First-principles data

When BaYPb [I4/mmm] is calculated with HSE06 (remark: doubtful: it includes the strain energy of another functional's geometry), the formation energy per atom is -0.66 eV atom⁻¹.